Simulation summary

At the r²SCAN level, Cr₂NiPt₆ (Fmmm, No. 69) shows an energy above hull of 3 meV/atom, a cohesive energy of 5.39 eV/atom, a states at Fermi level of 0.70 per eV per atom, an unenhanced Sommerfeld coefficient of 14.76 mJ/(mol K²), a density of 17.18 g/cm³ and a formation energy with spin-orbit coupling of -0.298 eV/atom.

At the r²SCAN level, Fe14ZnGa (Cmmm) shows an energy above hull of 15 meV/atom, a cohesive energy of 4.37 eV/atom, a states at Fermi level of 0.49 per eV per atom, an unenhanced Sommerfeld coefficient of 18.6 mJ/(mol K²) and a density of 7.98 g/cm³.